Calculated properties

With PBEsol+D3, we obtain for pyrite-type tin dioxide a unit cell volume of 136.3 Å³ and a number of formula units Z of 4.

With DFT-r2SCAN, we obtain for platinum diboride (PtB₂) (R3̄m, No. 166) a cell volume (hexagonal axes, Z = 6) of 189.5 Å³.

Calculations on lithium monoboride (LiB) (R3̄m, No. 166) with DFT-r2SCAN yield a conventional cell volume (hexagonal axes) of 619.7 Å³, a number of atoms in the cell of 48 and a volume per atom of 12.91 Å³.

Calculations on PuRh3 (Pm-3m) with DFT-PBEsol yield a cell volume of 60.82 Å³ and a number of formula units Z of 1.

Calculations on HgGaSeTe (C2, No. 5) with DFT-PBE yield a volume of the conventional unit cell (16 atoms) of 625.8 Å³.

Calculations on Sr₂Y₃As₃ (I4/mmm, No. 139) with DFT-r2SCAN yield a volume of the unit cell of 515.7 Å³, a number of formula units Z of 2 and a volume per atom of 32.23 Å³.

Calculations on Sr2PbSnO (P4/mmm) with LAK yield a cell volume V of 138.7 Å³ and a number of formula units Z of 1.

Calculations on Rb₃Dy₂BiTe₆ (C2/m, No. 12) with r2SCAN+rVV10 yield a conventional cell volume of 892.8 Å³ and a number of formula units Z of 2.

Calculations on ordered Cs₁.₅K₀.₅TeO₄ (P3̄m1, No. 164) with DFT-r2SCAN yield a unit-cell volume of 313.3 Å³ and a number of atoms in the cell of 14.

Calculations on α-ferric oxide with DFT-r2SCAN yield a volume of the conventional unit cell (hexagonal axes, Z = 6) of 298.8 Å³ and a volume per atom of 9.960 Å³.

Calculations on HfCoAs (Pnma) with DFT-r2SCAN yield a cell volume V of 175.7 Å³ and a number of formula units Z of 4.

Calculations on AlIrLi₂ (I4/mmm, No. 139) with SG4 yield a cell volume V (8 atoms) of 108.3 Å³.

With DFT-r2SCAN, we obtain for LiPdSi (P4/nmm, No. 129) a unit cell volume of 101.5 Å³ and a number of formula units Z of 2.

Calculations on In₅P₂Bi₂Sb (C2, No. 5) with PET-OMAD-S (machine-learned potential) yield a conventional cell volume of 631.1 Å³ and a number of atoms in the cell of 20.

Calculations on Y₃GaC (Pm3̄m, No. 221) with PET-MAD-S 1.6 (machine-learned potential) yield a unit-cell volume (Z = 1) of 113.8 Å³.

With rev-vdW-DF2, we obtain for Rh₃AlBi₂ (P6̄2m, No. 189) a unit-cell volume of 121.7 Å³ and a number of atoms in the cell of 6.

Calculations on CuPS3 (P42/mnm) with DFT-HSE06 yield a conventional cell volume of 440.3 Å³, a number of atoms in the cell of 20 and a volume per atom of 22.01 Å³.

Calculations on NaLiBe₂As₂ (P4/nmm, No. 129) with DFT-r2SCAN yield a unit-cell volume of 190.1 Å³ and a number of formula units Z of 2.

With DFT-r2SCAN, we obtain for Sr₅Zn₆As₈ (C2/m, No. 12) a cell volume V (Z = 2) of 895.7 Å³.

With SOGGA11, we obtain for RbKTeSe (P3m1, No. 156) a volume of the unit cell of 211.2 Å³ and a number of formula units Z of 1.

With DFT-HSE06, we obtain for ordered K₀.₇₅Na₀.₂₅F (Pm3̄m, No. 221) a cell volume V (8 atoms) of 144.0 Å³ and a volume per atom of 18.00 Å³.

Calculations on Ga₂AsSb (Pmm2, No. 25) with DFT-PBEsol yield a volume of the unit cell of 306.3 Å³, a number of formula units Z of 3 and a volume per atom of 25.52 Å³.

Calculations on NaSc₂Ti₄Nb₄N₁₁ (P3̄m1, No. 164) with DFT-r2SCAN yield a volume of the unit cell (Z = 1) of 231.7 Å³ and a volume per atom of 10.53 Å³.

With r2SCAN+U+rVV10, we obtain for Cs₂VBr₆ (I4/mmm, No. 139) a unit cell volume of 591.1 Å³, a number of atoms in the cell of 18 and a volume per atom of 32.84 Å³.

With DFT-PBE, we obtain for HfZr₂MoO₈ (Pmm2, No. 25) a unit cell volume (Z = 1) of 132.3 Å³.

Calculations on orthorhombic perovskite rubidium niobate with DFT-PBE yield a volume of the conventional unit cell of 145.8 Å³ and a number of formula units Z of 2.

With DFT-PBE, we obtain for MgZn2S3 (P3m1) a cell volume V of 254.0 Å³ and a number of atoms in the cell of 12.

Calculations on rocksalt barium telluride with PET-MAD-S 1.6 (machine-learned potential) yield a volume of the conventional unit cell (Z = 4) of 349.4 Å³.

With HSEsol, we obtain for Y₃SbSe₂ (Immm, No. 71) a volume of the unit cell of 299.5 Å³, a number of formula units Z of 2 and a volume per atom of 24.96 Å³.

Calculations on KNa₂In₃Cl₆ (C2/m, No. 12) with r2SCAN+rVV10 yield a volume of the unit cell of 668.9 Å³, a number of formula units Z of 2 and a volume per atom of 27.87 Å³.

Calculations on gold(III) oxide (Au₂O₃) (Fdd2, No. 43) with PET-OMAD-S (machine-learned potential) yield a unit cell volume of 520.3 Å³, a number of formula units Z of 8 and a volume per atom of 13.01 Å³.

With DFT-r2SCAN, we obtain for Sn₇Ge₆Si (R3m, No. 160) a conventional cell volume (hexagonal axes, Z = 3) of 1202 Å³.